Simulation summary

Compound	Symmetry	Method	Remark	Energy gain of the FM state over the most stable alternative spin configuration [meV per magnetic atom]
FeMoF6	Imma, orthorhombic	r2SCAN+U	the magnetic order is undecided	-56
YNiNbO5	P-1, triclinic	r2SCAN+U	-	-49
MnIrAs	F-43m, cubic	r²SCAN	-	41